YSi8O (R-3m) | r²SCAN | volume of the conventional unit cell (hexagonal axes) 1156 Å³ | number of atoms in the cell 60 | volume per atom 19.27 Å³
Hf₂TiCN₂ (P3m1, trigonal) | SevenNet-0 (machine-learned potential) | volume of the unit cell (Z = 1) 67.51 Å³
Mg₂CdZnTe₄ (Cm, monoclinic) | r²SCAN | cell volume V 523.4 Å³ | number of formula units Z 2
Ti₂W₃As₄ (P4₂/m, tetragonal) | r²SCAN | volume of the conventional unit cell (18 atoms) 310.9 Å³
K₂NiF₅ (P2₁/c, monoclinic) | r2SCAN+U | conventional cell volume 492.5 Å³ | number of atoms in the cell 32
Li5Zn4 (P-3m1) | GGA-PBEsol | unit cell volume (9 atoms) 128.4 Å³ | volume per atom 14.26 Å³
CaScSiH (P-6m2, hexagonal) | r²SCAN | volume of the conventional unit cell (4 atoms) 77.07 Å³ | volume per atom 19.27 Å³
CuNi₄AlP (P4/mmm, tetragonal) | GGA-PBEsol | cell volume V (Z = 1) 79.35 Å³ | volume per atom 11.34 Å³
HgZn₂CdTe₄ (Pm, monoclinic) | GGA-PBEsol | cell volume V 247.3 Å³ | number of formula units Z 1
AgInAl₄Se₈ (C2, monoclinic) | r2SCAN+rVV10 | unit cell volume (Z = 2) 706.7 Å³
Sn₄PbTe₅ (I4, tetragonal) | PET-OMat-S (machine-learned potential) | unit cell volume 672.3 Å³ | number of atoms in the cell 20
Sr23InZr4O32 (Cmmm) | r2SCAN0 | volume of the unit cell (Z = 2) 2054 Å³
PtPd₅As (P4/mmm, tetragonal) | GGA-PBEsol | volume of the unit cell 107.1 Å³ | number of atoms in the cell 7
La₂Ni₃RhGa₄ (P-4m2, tetragonal) | r²SCAN | cell volume V 176.1 Å³ | number of formula units Z 1
langbeinite-type Rb₂Mg₂(SO₄)₃ | r²SCAN | unit cell volume 1004 Å³ | number of atoms in the cell 76
Al₁₅Ti₈IrO₄₀ (P1, triclinic) | HSE | unit cell volume 653.4 Å³ | number of atoms in the cell 64
Gd3BiTi4O14 (P21) | r2SCAN+U | unit-cell volume (Z = 2) 532.8 Å³ | volume per atom 12.11 Å³
Pd₃Li (Pm-3m, cubic) | PET-OMat-S (machine-learned potential) | conventional cell volume 58.26 Å³ | number of atoms in the cell 4 | volume per atom 14.56 Å³
Nb₃F₈ (P-3m1, trigonal) | r2SCAN+rVV10 | conventional cell volume (22 atoms) 297.9 Å³
HgNiSe₂ (P-3m1, trigonal) | r2SCAN+rVV10 | conventional cell volume 239.4 Å³ | number of atoms in the cell 12 | volume per atom 19.95 Å³
InAl2P2As (Imm2) | GGA-PBEsol | unit cell volume 272.7 Å³ | number of formula units Z 2
KLiCdSe₂ (I-4m2, tetragonal) | GGA-PBEsol | conventional cell volume (10 atoms) 251.4 Å³
LaB6 (Pm-3m) | r²SCAN | unit-cell volume (7 atoms) 71.60 Å³ | volume per atom 10.23 Å³
Sn (Pm-3m) | GGA-PBEsol | cell volume V 28.04 Å³ | number of atoms in the cell 1
TaNi₂ (Fd-3m, cubic) | HSE | volume of the conventional unit cell (Z = 8) 302.5 Å³ | volume per atom 12.60 Å³
InAl₅AsSb₅ (P3m1, trigonal) | r²SCAN | volume of the unit cell 351.2 Å³ | number of atoms in the cell 12
ordered Hf₀.₅Zr₀.₅S₂ (P-3m1, trigonal) | rVV10 | cell volume (24 atoms) 550.1 Å³
CoCuAl₂ (P4/mmm, tetragonal) | GGA-PBE | unit cell volume 49.66 Å³ | number of formula units Z 1
Zr₂TiN₃ (Immm, orthorhombic) | GGA-PBEsol | cell volume V (Z = 2) 132.4 Å³ | volume per atom 11.03 Å³
Heusler Pd2HfAl (Fm-3m) | revTPSS | volume of the conventional unit cell 256.8 Å³ | number of formula units Z 4
Mn₂Fe₃Co₄Pd₉ (P4/mmm, tetragonal) | r²SCAN | unit cell volume (Z = 1) 242.6 Å³ | volume per atom 13.48 Å³
half-Heusler LuPtBi (F-43m) | PBE+D3 | unit cell volume 287.0 Å³ | number of formula units Z 4